DFT results

compound & space group & functional & result \\
\hline
Li3RuCl8 & C222 & r2SCAN meta-GGA & hole effective mass along the a axis 1.2 mₑ; hole effective mass along [001] 12 mₑ; hole effective mass along b 39 mₑ \\
La2Bi4O9 & P-3c1 & r2SCAN meta-GGA & m* of holes parallel to the (001) plane 0.74 mₑ; hole effective mass along [001] 2.0 mₑ \\
RbKVSe2S & C2/m & r2SCAN+rVV10 & hole effective mass along b 1.4 mₑ; m* of holes at 2° from the c-axis 28 mₑ \\
Ca2YVO6 & P2_1/c & r2SCAN meta-GGA & hole effective mass at 15° from the normal to the ab plane 2.8 mₑ; hole effective mass along b 6.7 mₑ; m* of holes at 15° from the a-axis 9.5 mₑ \\